## rhombohedral Mg4CuZn2 (space group R-3m)
r2SCAN meta-GGA results
unscreened plasma energy of free electrons: 6.98 eV
least unscreened plasma energy over polarisations: 6.49 eV
lowest plasmon: 11.60 eV
plasmonic quality −ε1/ε2 at 633 nm: 0.59
sunlight absorbed by an opaque piece: 23 %
daylight through a 10 nm film: 16 %

## monoclinic Ni2Ru4Pt3 (space group C2/m)
r2SCAN meta-GGA results
unscreened plasma energy of free electrons: 4.08 eV
least unscreened plasma energy over polarisations: 3.11 eV
plasmonic quality −ε1/ε2 at 633 nm: 0.74
sunlight absorbed by an opaque piece: 22 %
daylight through a 10 nm film: 8 %
width of hyperbolic range: 0.00 eV

## tetragonal HfCoRu2C (space group P4/mmm)
r2SCAN meta-GGA results
unscreened plasma energy of free electrons: 2.90 eV
least unscreened plasma energy over polarisations: 2.60 eV
lowest plasmon: 12.79 eV
sunlight absorbed by an opaque piece: 50 %
daylight through a 10 nm film: 21 %
width of hyperbolic range: 0.00 eV

## Au2PdSn (space group P4/mmm)
r2SCAN meta-GGA results
unscreened plasma energy of free electrons: 6.66 eV
plasmonic quality −ε1/ε2 at 633 nm: 0.41
sunlight absorbed by an opaque piece: 35 %
daylight through a 10 nm film: 36 %
width of hyperbolic range: 0.00 eV
mean interband ε2 from 800 to 2500 nm: 26

## hexagonal PrCuIn (space group P-62m)
r2SCAN meta-GGA results
unscreened plasma energy of free electrons: 2.86 eV
least unscreened plasma energy over polarisations: 2.30 eV
lowest plasmon: 12.47 eV
sunlight absorbed by an opaque piece: 44 %
daylight through a 10 nm film: 22 %
width of hyperbolic range: 0.00 eV

## orthorhombic RuZnP (space group Pnma)
r2SCAN meta-GGA results
unscreened plasma energy of free electrons: 3.92 eV
least unscreened plasma energy over polarisations: 2.78 eV
lowest plasmon: 20.32 eV
sunlight absorbed by an opaque piece: 51 %
daylight through a 10 nm film: 23 %
width of hyperbolic range: 0.00 eV

## tetragonal YbBe2Si2 (space group P4/nmm)
r2SCAN meta-GGA results
unscreened plasma energy of free electrons: 3.57 eV
least unscreened plasma energy over polarisations: 2.25 eV
lowest plasmon: 16.58 eV
sunlight absorbed by an opaque piece: 45 %
daylight through a 10 nm film: 26 %
width of hyperbolic range: 0.00 eV

## cubic Y6Al2CO (space group Fm-3m)
r2SCAN meta-GGA results
unscreened plasma energy of free electrons: 3.14 eV
lowest plasmon: 0.67 eV
interband onset: 0.91 eV
width of clear window above plasmon: 0.24 eV
sunlight absorbed by an opaque piece: 51 %
daylight through a 10 nm film: 22 %

## orthorhombic Sc2AuS (space group Cmcm)
r2SCAN meta-GGA results
unscreened plasma energy of free electrons: 3.62 eV
least unscreened plasma energy over polarisations: 1.85 eV
lowest plasmon: 11.77 eV
plasmonic quality −ε1/ε2 at 633 nm: 0.24
sunlight absorbed by an opaque piece: 46 %
daylight through a 10 nm film: 45 %

## La2MgCu4Zn3 (space group P-4m2)
r2SCAN meta-GGA results
unscreened plasma energy of free electrons: 4.50 eV
least unscreened plasma energy over polarisations: 3.93 eV
lowest plasmon: 11.85 eV
plasmonic quality −ε1/ε2 at 633 nm: 0.95
sunlight absorbed by an opaque piece: 28 %
daylight through a 10 nm film: 35 %

## monoclinic C8H4Cl2S8 (space group C2/m)
r²SCAN+rVV10 results
unscreened plasma energy of free electrons: 0.68 eV
least unscreened plasma energy over polarisations: 0.37 eV
lowest plasmon: 1.63 eV
width of clear window above plasmon: 0.00 eV
sunlight absorbed by an opaque piece: 81 %
daylight through a 10 nm film: 93 %

## hexagonal LaAgSn (space group P-6m2)
r2SCAN meta-GGA results
unscreened plasma energy of free electrons: 3.25 eV
least unscreened plasma energy over polarisations: 2.50 eV
lowest plasmon: 7.45 eV
sunlight absorbed by an opaque piece: 49 %
daylight through a 10 nm film: 29 %
width of hyperbolic range: 0.49 eV